## Sm4Cd3 (I4/mmm)
DFT-r2SCAN results
formation energy: -0.32 eV per atom